First-principles data

Calculations on Ta2TeSe2 in C2/m with r2SCAN+rVV10 yield a states at Fermi level with spin-orbit coupling of 0.36 per eV per atom.
With r2SCAN, we obtain for PbTaS2 in P63/mmc a states at Fermi level with spin-orbit coupling of 0.34 per eV per atom.
Calculations on Sr2Pd3Sb2 in P2_1/c with r2SCAN+rVV10 yield a states at Fermi level with spin-orbit coupling of 0.16 per eV per atom.
With r2SCAN, we obtain for Y10Ga3Sb3 in P-62m a states at Fermi level with spin-orbit coupling of 0.45 per eV per atom.
Calculations on IrAu3Zn4 in P4/mmm with r2SCAN yield a states at Fermi level with spin-orbit coupling of 0.24 per eV per atom.
With r2SCAN+rVV10, we obtain for Ca3Rh2Bi3 in Cmcm a states at Fermi level with spin-orbit coupling of 0.47 per eV per atom.
With r2SCAN, we obtain for Zr3Pt12Al in P4/mmm a states at Fermi level with spin-orbit coupling of 0.28 per eV per atom and a cohesive energy with spin-orbit coupling of 6.12 eV/atom.
Calculations on Ca2IrZnC in P4/mmm with r2SCAN yield a states at Fermi level with spin-orbit coupling of 0.44 per eV per atom and a cohesive energy with spin-orbit coupling of 4.26 eV/atom.
With r2SCAN, we obtain for MgPtZn11 in C2/m a states at Fermi level with spin-orbit coupling of 0.29 per eV per atom and a cohesive energy with spin-orbit coupling of 1.91 eV/atom.
Calculations on ZrAuAl in P-62m with r2SCAN yield a states at Fermi level with spin-orbit coupling of 0.32 per eV per atom.
Calculations on Mg2Rh5AuB2 in P4/mbm with r2SCAN yield a states at Fermi level with spin-orbit coupling of 0.40 per eV per atom.
Calculations on V2W in Fd-3m with r2SCAN yield a states at Fermi level with spin-orbit coupling of 0.51 per eV per atom and a cohesive energy with spin-orbit coupling of 5.66 eV/atom.